DFT results

SevenNet-0 (machine-learned potential) run on GaSc₃N₄ in P4/mmm finished: cell volume = 88.33 Å³, number of formula units Z = 1
PET-OMAD-S (machine-learned potential) run on IrTiHf₂Si₄ in Pm finished: volume of the unit cell (Z = 1) = 122.8 Å³, volume per atom = 15.35 Å³